Computed values

At the self-consistent phonons (a learned potential corrected by r²SCAN, on DFT's structure as the potential relaxed it when warm) level, BaAgH3 [Pm-3m] (temperature: 100) shows a lowest static phonon frequency in the supercell at 100 K (SCPH, r2SCAN-corrected potential) of 39 cm⁻¹, a lowest cell-doubling ω_static (SCPH, 100 K, r2SCAN-corrected MLP) of 50 cm⁻¹, a static-limit frequency of the softest q = 0 optical phonon at 100 K from SCPH with a machine-learned force field corrected to r²SCAN of 79 cm⁻¹, an anharmonicity score σ^A at 100 K from SCPH using an r2SCAN-corrected MLIP of 0.47, a vibrational free energy at 100 K from SCPH with an r2SCAN-corrected potential of 77.9 meV/atom and a vibrational entropy at 100 K from SCPH with an r2SCAN-corrected machine-learning potential of 46.5 J/(mol K).